Computed values

At the r2SCAN+rVV10 level, PtSeTe on PdSe2 shows an interface binding energy of 15.92 meV Å⁻², a separation between the two sheets of 3.42 Å and an interface dipole of -0.128 eV.
According to r2SCAN+rVV10, the 2D heterostructure MoSSe/PtTeS has an interface binding energy of 16.8 meV Å⁻² and a separation between the two sheets of 3.34 Å.
At the r2SCAN+rVV10 level, the 2D heterostructure WSeS/ZrSe<sub>3</sub> shows an interface binding energy of 16.94 meV Å⁻², a separation between the two sheets of 3.484 Å and an interface dipole of 0.055 eV.
According to r2SCAN+rVV10, PbI2 on ZrNBr has an interface binding energy of 10.14 meV Å⁻² and a separation between the two sheets of 3.623 Å.